Crystal, Symmetry, Theory, Remark, Result
CsCl-type RuSi, -, SCAN, -, volume of the unit cell (Z = 1) 24.32 Å³
Ge1 Si3 Te4 Ti4, I-42m, DFT (LDA), -, volume of the unit cell 429.6 Å³; number of formula units Z 2
Cd1 Hg1 S3 Zn1, P3m1, Stillinger-Weber (force field), -, volume of the unit cell (6 atoms) 138.6 Å³
As1 Li1 Mn1, P4/nmm, DFT-HSE06, -, volume of the unit cell 112.5 Å³; number of formula units Z 2
Co2Cu3Al3, P-6m2, SevenNet-l3i5 (machine-learned potential), -, volume of the unit cell 104.7 Å³; number of atoms in the cell 8
TiAgIn, C2/m, DFT-PBEsol, -, volume of the unit cell (12 atoms) 216.2 Å³; volume per atom 18.02 Å³
In4NPSb2, R3m, DFT-PBEsol, -, volume of the unit cell (hexagonal axes) 646.7 Å³; number of atoms in the cell 24; volume per atom 26.95 Å³
Ge3 S1 Se2, P-3m1, r2SCAN+rVV10, -, volume of the unit cell (Z = 2) 274.2 Å³; volume per atom 22.85 Å³
Te1 Y1, Cmcm, DFT-r2SCAN, -, volume of the unit cell (Z = 4) 232.3 Å³; volume per atom 29.04 Å³
B2 H8 Mg1, P-3m1, r2SCAN+rVV10, -, volume of the unit cell (Z = 1) 98.01 Å³
Ag2 Ge1 Hg1 S2 Te2, C2, DFT (LDA), -, volume of the unit cell (Z = 2) 411.0 Å³
As2 Hf3 Sc1, P-4m2, GAM, -, volume of the unit cell 113.0 Å³; number of atoms in the cell 6
K1 P1 Rb2, Fm-3m, DFT-HSE06, -, volume of the unit cell 564.6 Å³; number of formula units Z 4; volume per atom 35.29 Å³
LiO, P42/mmc, SCAN+rVV10, -, volume of the unit cell 40.82 Å³; number of atoms in the cell 4
stannite Cu2ZnSiTe4, I-42m, DFT-HSE06, -, volume of the unit cell (Z = 2) 430.7 Å³
F6 Ga2 Si1, Fm-3m, HSE06+D3, -, volume of the unit cell 527.8 Å³; number of atoms in the cell 36
Ba2 Bi1 O6 Ta1, Pmm2, revPBE, -, volume of the unit cell (10 atoms) 188.7 Å³; volume per atom 18.87 Å³
Zr3N4, Fd-3m, DFT-r2SCAN, -, volume of the unit cell 763.3 Å³; number of atoms in the cell 56
ordered HgS0.5Te0.5, P3m1, DFT-PBEsol, doubtful, volume of the unit cell 119.8 Å³; number of atoms in the cell 4
Hf1 S1 Se1, P3m1, r2SCAN+rVV10, -, volume of the unit cell (3 atoms) 71.16 Å³
antiperovskite Ca3BiN, Pm-3m, DFT-r2SCAN, -, volume of the unit cell (Z = 1) 116.6 Å³
Cd1 Pb6 Te7, I4/mmm, LC-ωPBE, -, volume of the unit cell (Z = 2) 923.6 Å³
Ag1 Ca2 Fe1 N1, P4/mmm, DFT-r2SCAN, -, volume of the unit cell (Z = 1) 93.90 Å³
dhcp Ag, -, r2SCAN+rVV10, -, volume of the unit cell 68.18 Å³; number of atoms in the cell 4